Computed values

DFT-r2SCAN run on Co₃Ir₅ in No. 38 finished: total magnetic moment per formula unit = 8.28 μB
DFT-r2SCAN run on L12 Fe₃Ni finished: magnetic moment per formula unit = 8.67 μB